Simulation summary

r2SCAN shifted to the HSE06 gap run on SrGeSeO6 (space group P-31c) finished: E_onset (direct absorption, α = 1/μm) = 5.21 eV, calculated absorption onset energy minus bandgap = 0.34 eV, E_onset (direct absorption, α = 10/μm) = 5.67 eV, absorption coefficient at 589 nm from direct transitions = 0.00 per μm, maximum theoretical PV efficiency for a 0.5-micrometer-thick absorber (direct absorption only) = 0.0 %
r²SCAN run on Y2Au3Al6 (space group P-62m) finished: avg. Bader charge (Y) = 1.79 e, avg. Bader charge (Al) = 1.11 e
r²SCAN run on trigonal neodymium oxysulfide (space group P-3m1), T = 600 K finished: a-axis lattice thermal conductivity of a single 100 nm grain = 5.2 W/mK, κ_L along b in a single 100 nm grain = 5.2 W/mK, κ_L ∥ c (within one 100 nm grain) = 2.9 W/mK
r²SCAN run on hexagonal Ti5SiSb3 (space group P6_3/mcm) finished: mean atomic volume = 17.6 Å³ per atom
GFN1-xTB (tight binding) run on rhombohedral GeSn9 (space group R3m) finished: mean atomic volume = 33.1 Å³ per atom
HSEsol run on monoclinic TiSi2O6 (space group C2/c) finished: calculated lowest direct bandgap = 5.39 eV, mass per unit volume = 3.23 g/cm³
r2SCAN+rVV10 run on triclinic C34H22N4O8 (space group P-1) finished: average Bader volume of C = 9.4 Å3, average Bader volume of H = 5.0 Å3, average Bader volume of O = 16.9 Å3, average Bader volume of N = 14.2 Å3
r²SCAN run on orthorhombic mercury(II) metavanadate (space group Pbca) finished: splitting of the top two valence bands = 0.05 eV